Computed values

| Compound | Symmetry | Theory | Remark | Result |
|---|---|---|---|---|
| Y3Sc2AlN6 | P3m1, no. 156 | PET-OMat-S (machine-learned potential) | - | unit cell volume 151.1 Å³; number of formula units Z 1 |
| Pd2Zn | Pnma | DFT-r2SCAN | - | volume of the conventional unit cell (Z = 4) 172.2 Å³ |
| YHfGe2N5 | P2_1/m, no. 11 | DFT-r2SCAN | - | unit cell volume (72 atoms) 865.4 Å³; volume per atom 12.02 Å³ |
| WNi | P4/mmm, no. 123 | DFT-PBEsol | - | cell volume V (Z = 1) 25.93 Å³ |
| Cu2SeSO8 | Amm2, no. 38 | MACE-MPA-0 (machine-learned potential) | - | unit cell volume (24 atoms) 299.6 Å³ |
| ordered Cd0.5Hg0.5Se | P4/mmm, no. 123 | DFT-PBEsol | - | unit cell volume 272.5 Å³; number of atoms in the cell 12 |
| Co9Pd | Amm2, no. 38 | DFT-PBE | - | unit cell volume (Z = 2) 227.4 Å³ |
| Cd4Hg2S3Te3 | Cm, no. 8 | vdW-DF3-opt1 | - | volume of the unit cell (24 atoms) 716.4 Å³ |
| Ir2Co4Pt | Imm2 | DFT-PBEsol | - | volume of the unit cell 169.6 Å³; number of formula units Z 2 |
| Cs4Ge(P2Se6)2 | Pca2_1, no. 29 | r²SCAN-L | - | unit cell volume (Z = 4) 2816 Å³ |
| FeO | P4_2/mmc, no. 131 | SevenNet-l3i5 (machine-learned potential) | not the ground state | conventional cell volume 50.78 Å³; number of atoms in the cell 4; volume per atom 12.70 Å³ |
| Pd6GeAs2 | P-62m, no. 189 | DFT-r2SCAN | - | volume of the unit cell 138.3 Å³; number of formula units Z 1; volume per atom 15.37 Å³ |
| BeReN2 | P6_3mc, no. 186 | DFT-r2SCAN | - | cell volume (Z = 2) 69.76 Å³ |
| PdB | Cmcm, no. 63 | DFT-PBEsol | - | unit cell volume (8 atoms) 81.09 Å³; volume per atom 10.14 Å³ |
| CaPuO2I | P21/m | DFT-r2SCAN | - | volume of the conventional unit cell (10 atoms) 231.0 Å³ |
| ScTaGe4 | F222, no. 22 | DFT-PBE | - | cell volume (Z = 4) 412.2 Å³; volume per atom 17.18 Å³ |
| LaNbO4 | P2/c, no. 13 | MACE-MPA-0 (machine-learned potential) | - | unit cell volume 169.6 Å³; number of formula units Z 2; volume per atom 14.14 Å³ |
| GaN | - | LAK | - | volume of the conventional unit cell 47.19 Å³; number of atoms in the cell 4 |
| LiScSTe | P3m1 | MS2 | - | unit cell volume 95.20 Å³; number of atoms in the cell 4 |
| TaCu | P-6m2 | DFT (LDA) | - | cell volume (Z = 1) 29.06 Å³ |
| NiCuZn2 | Pmmn, no. 59 | DFT-r2SCAN | - | conventional cell volume 95.92 Å³; number of formula units Z 2; volume per atom 11.99 Å³ |
| 1T-ZrS2 | - | HSEsol | - | unit cell volume 68.91 Å³; number of formula units Z 1 |
| AlSCl | P-1 | MACE-MPA-0+D3(BJ) (machine-learned potential) | - | unit cell volume 149.9 Å³; number of formula units Z 2; volume per atom 24.99 Å³ |
| Sc4As2PSe | P4/mmm, no. 123 | HSEsol | - | volume of the conventional unit cell (Z = 1) 154.6 Å³ |